PET-MAD-S 1.6 (machine-learned potential) run on HgCu2GeS2Te2 (Fmm2) finished: unit cell volume = 773.5 Å³, number of atoms in the cell = 32
PET-OMat-S+D3(BJ) (machine-learned potential) run on CoAgS2 (C2/m) finished: volume of the conventional unit cell (Z = 2) = 133.1 Å³
r²SCAN+D4 run on LaSiBr (P-3m1) finished: unit cell volume (Z = 2) = 167.3 Å³
DFT (PBEsol) run on Mn2ZnGeO6 (R3) finished: unit-cell volume (hexagonal axes, 30 atoms) = 295.8 Å³
DFT (r2SCAN) run on Nb4MnS8 (P6_3/mmc) finished: volume of the unit cell (26 atoms) = 487.5 Å³, volume per atom = 18.75 Å³
r²SCAN+rVV10 run on La6CaTe8 (Fm-3m) finished: unit cell volume (60 atoms) = 2135 Å³
rev-vdW-DF2 run on SnCd7Se4Te4 (Pm) finished: unit-cell volume (Z = 1) = 417.4 Å³
DFT (r2SCAN) run on Gd4AsSe3 (R-3m) finished: unit cell volume (hexagonal axes) = 597.8 Å³, number of atoms in the cell = 24
DFT (r2SCAN) run on CrLi3O8 (I-42m) finished: volume of the unit cell (Z = 2) = 232.5 Å³
DFT (PBEsol) run on Li2BiVO6 (P4/m) finished: unit cell volume (Z = 1) = 111.8 Å³
DFT (r2SCAN) run on CrVO4-type indium phosphate finished: cell volume = 291.8 Å³, number of formula units Z = 4
DFT (r2SCAN) run on fcc platinum finished: volume of the conventional unit cell (4 atoms) = 61.16 Å³
DFT-LDA run on GaPbTlCl6 (P3) finished: unit cell volume = 211.0 Å³, number of atoms in the cell = 9, volume per atom = 23.44 Å³
DFT-LDA run on Al2Ga2NSb3 (Cm) finished: cell volume V (16 atoms) = 361.7 Å³, volume per atom = 22.60 Å³
DFT (r2SCAN) run on Ga4CoFe18Te4 (P4/mmm) finished: cell volume (27 atoms) = 406.1 Å³
DFT (r2SCAN) run on Pt5Rh7 (C2/m) finished: unit cell volume = 346.3 Å³, number of formula units Z = 2
DFT (PBEsol) run on Ru5Co3PtNi (P4mm) finished: volume of the unit cell = 122.8 Å³, number of formula units Z = 1, volume per atom = 12.28 Å³
DFT (PBEsol) run on Ta6V2HfC6 (Immm) finished: cell volume V (30 atoms) = 371.0 Å³
DFT (PBEsol) run on Ni4ReY (F-43m) finished: cell volume V (Z = 4) = 316.1 Å³
DFT (PBEsol) run on Ti3Pd2PtIn3 (P-62m) finished: volume of the conventional unit cell (Z = 1) = 154.5 Å³
DFT (PBEsol) run on Al7Ti (Fm-3m) finished: conventional cell volume (Z = 4) = 509.9 Å³
PET-OMat-S+D3(BJ) (machine-learned potential) run on ScSbSe2Te (R3m) finished: volume of the conventional unit cell (hexagonal axes) = 400.7 Å³, number of atoms in the cell = 15, volume per atom = 26.71 Å³
DFT (PBEsol) run on CoPbCsH6 (Cm) finished: volume of the unit cell (18 atoms) = 246.4 Å³, volume per atom = 13.69 Å³
r²SCAN+U run on Ba8Ca7HgMo8F56 (P1) finished: volume of the conventional unit cell = 1209 Å³, number of atoms in the cell = 80